Simulation summary

compound  symmetry  theory  result
SrB2SnS6  P-1  PBEsol  cell volume V 222.3 Å³; number of atoms in the cell 10
kesterite Cu2ZnSnSe4  I-4  r2SCAN  cell volume V 369.6 Å³; number of formula units Z 2; volume per atom 23.10 Å³
Pb2GeSiO8  C2/m  r2SCAN+rVV10  cell volume V 265.2 Å³; number of atoms in the cell 24
InAl  Cmmm  PBEsol  cell volume V (4 atoms) 86.17 Å³
intermetallic KCdIn₆  P4/mmm  r2SCAN  cell volume V 235.1 Å³; number of atoms in the cell 8; volume per atom 29.39 Å³
intermetallic TiIn  Pmma  r2SCAN+SOC  cell volume V 76.43 Å³; number of formula units Z 2
CuInSi₂P₄  I4̄  r2SCAN  cell volume V 312.3 Å³; number of atoms in the cell 16
La2Pd3AuAl4  P-4m2  r2SCAN  cell volume V (Z = 1) 200.5 Å³